First-principles data

Task: estimate the r2SCAN+rVV10 result for a film of RbBr(100) on BeSiN<sub>2</sub>(010).
Answer: work of separation 0.639 J/m², shortest distance across 2.57 Å and interface dipole -2.50 eV

Task: estimate the r2SCAN+rVV10 result for a film of Pt(100) on TiAlN<sub>2</sub>(110) [rock salt (100)], fit 3.
Answer: work of separation 3.31 J/m², shortest distance across 2.44 Å and contact potential 3.40 eV

Task: estimate the r2SCAN+rVV10 result for a film of TaC(100) on TbZn(100).
Answer: work of separation 2.74 J/m², shortest distance across 2.50 Å and contact potential 0.47 eV

Q: What does r2SCAN+rVV10 give for a film of PtSi(100) on As<sub>2</sub>Te<sub>3</sub>(001) (remark: this method failed a lab check: work of separation)?
A: The work of separation is 1.37 J/m².

Q: What does r2SCAN+rVV10 give for the CuAu(101)/Li<sub>2</sub>O(111) interface (remark: this method failed a lab check: a work of adhesion's change between two substrates)?
A: The work of separation is 0.66 J/m², the work of adhesion (at most twice the metal's surface energy) is 0.66 J/m² and the contact angle is 122 degrees.

Task: estimate the r2SCAN+rVV10 result for a film of V<sub>3</sub>Si(100) on Mo<sub>3</sub>Al<sub>2</sub>C(100).
Answer: work of separation 5.25 J/m², shortest distance across 2.00 Å and contact potential -0.39 eV

Task: estimate the r2SCAN+rVV10 result for the Au(001)/β-silicon nitride-type Si<sub>3</sub>N<sub>4</sub>(10−10) interface (remark: this method failed its lab check).
Answer: work of separation 1.83 J/m², work of adhesion (at most twice the metal's surface energy) 1.83 J/m² and contact angle 72 degrees

Task: estimate the r2SCAN+rVV10 result for a film of MgAu(100) on CoSi(100).
Answer: work of separation 2.34 J/m², shortest distance across 2.37 Å and contact potential 0.19 eV